r2SCAN+rVV10 predicts that a film of FeB-type TiB(101) on trigonal HfS2(0001) has a shortest interatomic distance across the interface of 2.30 Å and a dipole-induced potential shift at the interface of -1.31 eV.
r2SCAN+rVV10 predicts that a film of pyrite-type PdSb2(110) on α-CaF2(110) has a shortest interatomic distance across the interface of 2.48 Å and a dipole-induced potential shift at the interface of 1.07 eV.
r2SCAN+rVV10 gives a film of hexagonal close-packed Lu(0001) on monoclinic Sc2Si2O7(110) a shortest interatomic distance across the interface of 2.12 Å and a dipole-induced potential shift at the interface of 0.207 eV.
r2SCAN+rVV10 predicts that a film of SiO2(001) [P4_12_12] on cubic ZnS(100) has a shortest interatomic distance across the interface of 1.85 Å.
r2SCAN+rVV10 gives a film of hexagonal AlB2(10-11) on tetragonal Cu2HgSiTe4(110), fit 3 a shortest interatomic distance across the interface of 2.04 Å and a dipole-induced potential shift at the interface of -0.391 eV.
r2SCAN+rVV10 gives a film of D8m W5Si3(110) on hexagonal CuI(11-20) a shortest interatomic distance across the interface of 2.31 Å and a dipole-induced potential shift at the interface of 0.67 eV.
r2SCAN+rVV10 gives a film of trigonal Sb2Te(0001) on rhombohedral RbLaS2(0001) a shortest interatomic distance across the interface of 3.82 Å and a dipole-induced potential shift at the interface of 1.92 eV.
r2SCAN+rVV10 predicts that a film of cubic Nb3Pt(110) on trigonal Mg3Nb6O11(11-20) has a shortest interatomic distance across the interface of 2.04 Å and a dipole-induced potential shift at the interface of 0.739 eV.
r2SCAN+rVV10 predicts that a film of cubic C(110) on cubic BeS(110) has a shortest interatomic distance across the interface of 1.76 Å.
r2SCAN+rVV10 gives a film of tetragonal Y2BiO2(001) on monoclinic InGa3N4(010) [wurtzite (11-20)] a shortest interatomic distance across the interface of 2.31 Å and a dipole-induced potential shift at the interface of -0.476 eV.
r2SCAN+rVV10 predicts that a film of Mn5Si3-type Ti5Si3(10-10) on tetragonal GeO2(100) has a shortest interatomic distance across the interface of 1.84 Å and a dipole-induced potential shift at the interface of -2.05 eV.
r2SCAN+rVV10 predicts that Pm-3m HfRu(100) on P-421m BaSe3(001) has a shortest interatomic distance across the interface of 2.63 Å and a dipole-induced potential shift at the interface of -0.47 eV.
r2SCAN+rVV10 gives a film of trigonal GeO2(10-11) on α-NaFeO2-type KBiS2(11-20) a shortest interatomic distance across the interface of 1.69 Å.
r2SCAN+rVV10 predicts that Fm-3m Co2MnSi(111) on R-3c Al2O3(0001) has a shortest interatomic distance across the interface of 2.17 Å and a dipole-induced potential shift at the interface of 1.52 eV.
r2SCAN+rVV10 predicts that a film of cubic Sc3InN(100) on β-SiB3(100) has a shortest interatomic distance across the interface of 1.53 Å and a dipole-induced potential shift at the interface of -1.24 eV.
r2SCAN+rVV10 gives a film of tetragonal ZrSiSe(001) on cubic CsBr(110) a shortest interatomic distance across the interface of 3.81 Å and a dipole-induced potential shift at the interface of 0.37 eV.
r2SCAN+rVV10 gives a film of tetragonal MoSi2(001) on orthorhombic ScAlN2(010) [wurtzite (10-10)] a shortest interatomic distance across the interface of 1.83 Å and a dipole-induced potential shift at the interface of 3.10 eV.
r2SCAN+rVV10 predicts that a film of orthorhombic CoB(210) on orthorhombic MoO3(100) has a shortest interatomic distance across the interface of 1.82 Å and a dipole-induced potential shift at the interface of -1.24 eV.
r2SCAN+rVV10 gives a film of zircon-type ZrSiO4(100) on rhombohedral CuRhO2(10-14), fit 2 a shortest interatomic distance across the interface of 1.64 Å.
r2SCAN+rVV10 gives a film of MAX-phase V2GaC(10-10) on cubic SrSe(100) a shortest interatomic distance across the interface of 2.56 Å and a dipole-induced potential shift at the interface of 1.41 eV.
r2SCAN+rVV10 predicts that C2/m NbAs2(10-1) on F-43m CdSe(100) has a shortest interatomic distance across the interface of 2.45 Å and a dipole-induced potential shift at the interface of -0.66 eV.
r2SCAN+rVV10 gives a film of hexagonal Be(0001) on CrVO4-type InVO4(011) a shortest interatomic distance across the interface of 1.55 Å and a dipole-induced potential shift at the interface of 0.404 eV.
r2SCAN+rVV10 predicts that a film of B3 AlSb(110) on trigonal SiO2(10-11), fit 2 has a shortest interatomic distance across the interface of 1.70 Å.
r2SCAN+rVV10 predicts that Pmmn CuTe(001) on P63mc GaN(10-10) has a shortest interatomic distance across the interface of 2.95 Å and a dipole-induced potential shift at the interface of -0.682 eV.